Computed values

| crystal | symmetry | functional | largest Pockels coefficient [pm/V] | largest n3r [pm/V] | largest n3r over the permittivity along the field [pm/V] |
|---|---|---|---|---|---|
| Mg2AsO4F | Cc | r2SCAN | 0.66 | 2.83 | 0.41 |
| Rb2HgSnTe4 | I-42m | r2SCAN and r2SCAN+rVV10 | 9.54 | 201 | 20.2 |
| SbBO3 | Cc | r2SCAN and r2SCAN+rVV10 | 7.33 | 44.5 | 6.87 |
| LiSiBO4 | I-4 | r2SCAN | 0.45 | 1.89 | 0.28 |
| Ag2Sr2TeSeF2 | P4mm | r2SCAN | 0.76 | 10.6 | 0.82 |
| Cd2SnSiP4 | I-4 | r2SCAN | 4.41 | 141 | 11.0 |
| NaHSO4·H2O | Cc | r2SCAN | 2.73 | 8.77 | 1.48 |
| cinnabar (HgS) | - | r2SCAN and r2SCAN+rVV10 | 4.99 | 95.9 | 6.48 |
| Sn2Mg2AsP3 | C2 | r2SCAN and r2SCAN+rVV10 | 3.58 | 87.8 | 8.01 |
| BiBa4AsO | I4mm | r2SCAN and r2SCAN+rVV10 | 5.23 | 115 | 7.12 |
| Zn3HgS4 | Pmn2_1 | r2SCAN | 3.93 | 59.5 | 5.48 |
| Al2Zn3Te6 | R3 | r2SCAN and r2SCAN+rVV10 | 3.88 | 80.2 | 7.78 |
| perovskite InBiO3 | Pna2_1 | r2SCAN | 9.72 | 115 | 6.35 |
| AlGaZnTe4 | I-4 | r2SCAN and r2SCAN+rVV10 | 4.76 | 111 | 10.5 |
| Ca2MgBiSb | Cmc21 | r2SCAN and r2SCAN+rVV10 | 3.11 | 104 | 4.47 |
| ScInSe3 | Cmc21 | r2SCAN and r2SCAN+rVV10 | 2.02 | 57.1 | 2.88 |
| ScLuO3 | P6_3cm | r2SCAN | 1.96 | 17.0 | 0.86 |